At the r2SCAN+rVV10 level, Sb2F7 (P21/m) shows a single-crystal elastic constant C46 of -6.5 GPa.
According to DFT (r2SCAN), La8Ag2Al intermetallic (C2/m) has a single-crystal elastic constant C46 of 6.8 GPa.
According to DFT (r2SCAN), TaSnSb (tantalum tin antimonide) (Fddd) has a single-crystal elastic constant C11 of 217 GPa, a single-crystal elastic constant C12 of 67.3 GPa, a single-crystal elastic constant C13 of 63.9 GPa, a single-crystal elastic constant C22 of 209 GPa, a single-crystal elastic constant C23 of 74.4 GPa and a single-crystal elastic constant C33 of 235 GPa.
According to DFT (r2SCAN), Ni2Pt6Ga intermetallic (C2/m) has a single-crystal elastic constant C44 of 105 GPa, a single-crystal elastic constant C55 of 67.6 GPa, a single-crystal elastic constant C66 of 100 GPa, a single-crystal elastic constant C15 of 13.4 GPa, a single-crystal elastic constant C25 of 5.1 GPa and a single-crystal elastic constant C35 of -21.1 GPa.
According to DFT (r2SCAN), ScCoNiSn intermetallic (F-43m) has a single-crystal elastic constant C11 of 206 GPa, a single-crystal elastic constant C12 of 97.4 GPa and a single-crystal elastic constant C44 of 98.5 GPa.
At the DFT (r2SCAN) level, Hf2ZrRu3 intermetallic (P-3m1) shows a single-crystal elastic constant C11 of 334 GPa, a single-crystal elastic constant C12 of 129 GPa, a single-crystal elastic constant C13 of 149 GPa, a single-crystal elastic constant C33 of 312 GPa, a single-crystal elastic constant C44 of 122 GPa and a single-crystal elastic constant C14 of -29.1 GPa.
At the r2SCAN+U level, BaPr2NiO5 (barium praseodymium nickel oxide) (Immm) shows a single-crystal elastic constant C11 of 249 GPa, a single-crystal elastic constant C12 of 59.0 GPa, a single-crystal elastic constant C13 of 96.7 GPa, a single-crystal elastic constant C22 of 230 GPa, a single-crystal elastic constant C23 of 67.1 GPa and a single-crystal elastic constant C33 of 229 GPa.
According to r2SCAN+rVV10, MnV2Te6 (manganese vanadium telluride) (C2/m) has a single-crystal elastic constant C11 of 43.9 GPa, a single-crystal elastic constant C12 of 27.2 GPa, a single-crystal elastic constant C13 of 23.0 GPa, a single-crystal elastic constant C22 of 77.7 GPa, a single-crystal elastic constant C23 of 17.8 GPa and a single-crystal elastic constant C33 of 73.2 GPa.
At the r2SCAN+rVV10 and r2SCAN level, CdSnAsP (I212121) shows a single-crystal elastic constant C44 of 39.0 GPa, a single-crystal elastic constant C55 of 38.1 GPa and a single-crystal elastic constant C66 of 37.9 GPa.
According to r2SCAN+rVV10, NbSe2Br2 (P-1) has a single-crystal elastic constant C11 of 71.0 GPa, a single-crystal elastic constant C12 of 34.4 GPa, a single-crystal elastic constant C13 of 7.9 GPa, a single-crystal elastic constant C22 of 89.1 GPa, a single-crystal elastic constant C23 of 9.6 GPa and a single-crystal elastic constant C33 of 28.2 GPa.
At the DFT (r2SCAN) level, Ca2MgAu intermetallic (P4/mmm) shows a single-crystal elastic constant C11 of 64.4 GPa, a single-crystal elastic constant C12 of 24.9 GPa, a single-crystal elastic constant C13 of 28.3 GPa, a single-crystal elastic constant C33 of 34.3 GPa, a single-crystal elastic constant C44 of 27.0 GPa and a single-crystal elastic constant C66 of 16.1 GPa.
At the r2SCAN+rVV10 level, CaLaSe2 (calcium lanthanum selenide) (P4/mmm) shows a single-crystal elastic constant C11 of 113 GPa, a single-crystal elastic constant C12 of 65.6 GPa, a single-crystal elastic constant C13 of 18.7 GPa, a single-crystal elastic constant C33 of 155 GPa, a single-crystal elastic constant C44 of 24.3 GPa and a single-crystal elastic constant C66 of 71.5 GPa.
At the r2SCAN+U level, V(PO4)F (C2/c) shows a single-crystal elastic constant C11 of 301 GPa, a single-crystal elastic constant C12 of 69.5 GPa, a single-crystal elastic constant C13 of 94.8 GPa, a single-crystal elastic constant C22 of 74.9 GPa, a single-crystal elastic constant C23 of 19.0 GPa and a single-crystal elastic constant C33 of 175 GPa.
At the DFT (r2SCAN) level, BaCuSn2 intermetallic (Cmcm) shows a single-crystal elastic constant C44 of 43.6 GPa, a single-crystal elastic constant C55 of 33.5 GPa and a single-crystal elastic constant C66 of 34.7 GPa.
At the DFT (r2SCAN) level, VMnB2 (vanadium manganese boride) (Amm2) shows a single-crystal elastic constant C11 of 556 GPa, a single-crystal elastic constant C12 of 120 GPa, a single-crystal elastic constant C13 of 77.7 GPa, a single-crystal elastic constant C22 of 432 GPa, a single-crystal elastic constant C23 of 95.4 GPa and a single-crystal elastic constant C33 of 507 GPa.
At the DFT (r2SCAN) level, BaSi7N10 (Pc) shows a single-crystal elastic constant C11 of 320 GPa, a single-crystal elastic constant C12 of 137 GPa, a single-crystal elastic constant C13 of 87.4 GPa, a single-crystal elastic constant C22 of 323 GPa, a single-crystal elastic constant C23 of 76.3 GPa and a single-crystal elastic constant C33 of 357 GPa.
At the DFT (r2SCAN) level, KLi6IrO6 (potassium lithium iridium oxide) (R-3m) shows a single-crystal elastic constant C11 of 162 GPa, a single-crystal elastic constant C12 of 78.1 GPa, a single-crystal elastic constant C13 of 57.0 GPa, a single-crystal elastic constant C33 of 203 GPa, a single-crystal elastic constant C44 of 60.6 GPa and a single-crystal elastic constant C14 of 14.5 GPa.
At the DFT (r2SCAN) level, Ga7Al5 (C2/m) shows a single-crystal elastic constant C46 of 0.5 GPa.
At the DFT (r2SCAN) level, Pd6Sn2Ge (palladium tin germanide) (P-62m) shows a single-crystal elastic constant C11 of 220 GPa, a single-crystal elastic constant C12 of 132 GPa, a single-crystal elastic constant C13 of 136 GPa, a single-crystal elastic constant C33 of 152 GPa and a single-crystal elastic constant C44 of 65.3 GPa.
According to DFT (r2SCAN), Sr8MgAg2 (C2/m) (remark: elastically unstable) has a single-crystal elastic constant C44 of 5.1 GPa, a single-crystal elastic constant C55 of 11.6 GPa, a single-crystal elastic constant C66 of -1.8 GPa, a single-crystal elastic constant C15 of -0.7 GPa, a single-crystal elastic constant C25 of 0.4 GPa and a single-crystal elastic constant C35 of 0.6 GPa.
According to DFT (r2SCAN), BaGaON (Pca21) has a single-crystal elastic constant C11 of 170 GPa, a single-crystal elastic constant C12 of 47.1 GPa, a single-crystal elastic constant C13 of 77.0 GPa, a single-crystal elastic constant C22 of 151 GPa, a single-crystal elastic constant C23 of 38.9 GPa and a single-crystal elastic constant C33 of 225 GPa.
According to DFT (r2SCAN), BaCaAu2P2 (barium calcium gold phosphide) (P-3m1) has a single-crystal elastic constant C11 of 153 GPa, a single-crystal elastic constant C12 of 55.3 GPa, a single-crystal elastic constant C13 of 37.4 GPa, a single-crystal elastic constant C33 of 94.0 GPa, a single-crystal elastic constant C44 of 33.2 GPa and a single-crystal elastic constant C14 of 8.8 GPa.
At the DFT (r2SCAN) level, ZnAu2F12 (zinc gold fluoride) (C2/c) shows a single-crystal elastic constant C46 of 0.6 GPa.
According to DFT (r2SCAN), Sr2La2MgTi3O12 (P1) has a single-crystal elastic constant C45 of 0.1 GPa, a single-crystal elastic constant C46 of 3.2 GPa and a single-crystal elastic constant C56 of -1.2 GPa.